Compound; Space group; System; Method; Result
TiIrRhIn; I-4m2; -1% biaxial strain in the (001) plane; PBEsol+DMFT; electronic heat capacity coefficient γ 3.132 mJ/(mol K²)
orthorhombic Ni₄Al; Imma; -; PBEsol+DMFT; electronic heat capacity coefficient γ 24.730 mJ/(mol K²)
BaMgRh2; R-3m; -; r2SCAN; "energy above hull 79 meV/atom; cohesive energy 3.92 eV/atom; states at Fermi level 0.38 per eV per atom; unenhanced Sommerfeld coefficient 3.64 mJ/(mol K²); density 6.10 g/cm³"
tetragonal CoRuIr₂; I4/mmm; -; r2SCAN; "energy above hull 83 meV/atom; cohesive energy 6.27 eV/atom; states at Fermi level 1.09 per eV per atom; unenhanced Sommerfeld coefficient 10.28 mJ/(mol K²); density 16.99 g/cm³; formation energy with spin-orbit coupling 0.042 eV/atom"
trigonal TiNbSe₄; P3̄m1; -; PBEsol+DMFT; electronic heat capacity coefficient γ 8.160 mJ/(mol K²)
triclinic Y₆BeBr₁₀; P1̄; -; r2SCAN+rVV10; "energy above hull 11 meV/atom; cohesive energy 4.36 eV/atom; states at Fermi level 0.42 per eV per atom; unenhanced Sommerfeld coefficient 17.0 mJ/(mol K²); density 4.44 g/cm³"
tetragonal RuPt; P4/mmm; sheared by +6.75% between the [100] and [001] axes; PBEsol+DMFT; electronic heat capacity coefficient γ 7.990 mJ/(mol K²)
cubic TiFeAl₂; F4̄3m; -; r2SCAN; "energy above hull 87 meV/atom; cohesive energy 4.43 eV/atom; states at Fermi level 0.15 per eV per atom; unenhanced Sommerfeld coefficient 1.44 mJ/(mol K²); density 4.76 g/cm³"